Simulation summary

Within DFT (PBEsol), Y₂N (No. 141) is found to have a cell volume V (12 atoms) of 240.4 Å³ and a volume per atom of 20.03 Å³.